## triclinic BaVP2O8 in P-1
r2SCAN+U results
formation energy: -2.8 eV per atom